{"formula": "intermetallic BaAgAu2Ga2", "sg": "No. 164", "xc": "r²SCAN", "mean net atomic charge of Ba from Bader analysis [e]": 1.33, "mean net atomic charge of Ag from Bader analysis [e]": 0.05, "mean net atomic charge of Au from Bader analysis [e]": -1.00, "mean net atomic charge of Ga from Bader analysis [e]": 0.31}
{"formula": "indium molybdenum oxide In6MoO12", "sg": "No. 148", "xc": "r²SCAN", "Pugh's ductility index (B/G)": 2.55, "P-wave velocity V_P [km/s]": 6.14, "transverse sound velocity [km/s]": 3.12, "v_m [km/s]": 3.50, "Debye characteristic temperature [K]": 451, "lower limit of lattice thermal conductivity [W/m·K]": 1.3}
{"formula": "intermetallic MgV4W5", "sg": "No. 123", "xc": "r²SCAN", "spin polarization of the current (negative for minority spin) [%]": -3, "smallest principal value of the plasma frequency tensor [eV]": 2.57, "ħω_p (largest principal component) [eV]": 5.31, "resistivity–mean free path product [10⁻¹⁶ Ω m²]": 10.4, "ρλ along the best axis [10⁻¹⁶ Ω m²]": 7.8, "worst-axis ρλ product [10⁻¹⁶ Ω m²]": 30.8}
{"formula": "Ga4Sb3As", "sg": "I-42m", "case": "(001) surface, ending in half a plane of Sb over 2 Ga", "xc": "r2SCAN+rVV10", "directionally averaged tensile surface stress [N/m]": 1.3}
{"formula": "CuAsSe", "sg": "Pnma", "xc": "r²SCAN", "mean net atomic charge of Cu from Bader analysis [e]": 0.38, "mean net atomic charge of As from Bader analysis [e]": 0.14, "mean net atomic charge of Se from Bader analysis [e]": -0.52}
{"formula": "Zr2WO4(PO4)2", "sg": "Pbcn", "xc": "r²SCAN", "energy above the convex hull [meV atom⁻¹]": 5, "E_coh per atom [eV per atom]": 6.44, "ρ_calc [g/cm3]": 3.83, "ΔH_f (incl. SOC) [eV per atom]": -2.899}
{"formula": "Fr5HF4", "sg": "No. 87", "xc": "r2SCAN+rVV10 shifted to the HSE06 gap", "direct absorption onset at α = 1 μm⁻¹ [eV]": 4.42, "calculated absorption onset energy minus bandgap [eV]": 0.54, "direct absorption onset at α = 10 μm⁻¹ [eV]": 4.80, "direct-transition absorption coefficient α(589 nm) [per μm]": 0.00, "maximum theoretical PV efficiency for a 0.5-micrometer-thick absorber (direct absorption only) [%]": 0.0}
{"formula": "Pd2PtCu5", "sg": "I4/mmm", "xc": "r²SCAN", "calculated band gap E_g [eV]": 0.00}